Task: estimate the HSE06, as a correction to r²SCAN+rVV10 result for the (100) face of Li2CO3·H2O in P21/c.
Answer: surface IP (HSE06) 4.93 eV and surface HSE06 electron affinity -2.53 eV

Task: estimate the HSE06, as a correction to r²SCAN+rVV10 result for the (20-1) surface of AlTe in C2/m.
Answer: surface IP (HSE06) 5.10 eV and surface HSE06 electron affinity 3.26 eV

Task: estimate the HSE06, as a correction to r²SCAN+rVV10 result for the (11-20) face of CdAlSbSe in R3m.
Answer: surface IP (HSE06) 5.35 eV and surface hybrid-functional (HSE06) electron affinity at the most stable facet 4.00 eV

Q: What does HSE06, as a correction to r²SCAN+rVV10 give for the (100) surface of TlCd3O(OH)4F3 in P21 (remark: about 1.0 eV less on a face of like energy)?
A: The surface IP (HSE06) is 7.93 eV and the surface hybrid-functional (HSE06) electron affinity at the most stable facet is 5.26 eV.

Task: estimate the HSE06, as a correction to r²SCAN+rVV10 result for the (010) face of CuCrO4 in Cmcm.
Answer: surface IP (HSE06) 9.06 eV and surface hybrid-functional (HSE06) electron affinity at the most stable facet 6.33 eV

Q: What does HSE06, as a correction to r²SCAN+rVV10 give for the (130) face of CuBeGaSe3 in C2221?
A: The surface IP (HSE06) is 5.75 eV and the surface hybrid-functional (HSE06) electron affinity at the most stable facet is 3.39 eV.

Task: estimate the HSE06, as a correction to r²SCAN+U+rVV10 result for the (21-34) face of In3CrO6 in R-3.
Answer: surface IP (HSE06) 6.48 eV and surface hybrid-functional (HSE06) electron affinity at the most stable facet 3.46 eV

Q: What does HSE06, as a correction to r²SCAN+rVV10 give for the (10-2) surface of Cs3LiAgCuTeS2 in P21/m (remark: about 0.9 eV less on a face of like energy; a learned potential puts a cut that couldn't be used 0.07 J/m² lower; the crystal distorts in a learned potential)?
A: The surface IP (HSE06) is 2.45 eV and the surface hybrid-functional (HSE06) electron affinity at the most stable facet is 0.60 eV.

Q: What does HSE06, as a correction to r²SCAN+rVV10 give for the (11-1) face of BiScO4 in P2/c (remark: a learned potential puts a cut that couldn't be used 0.09 J/m² lower)?
A: The surface IP (HSE06) is 8.47 eV and the surface hybrid-functional (HSE06) electron affinity at the most stable facet is 5.76 eV.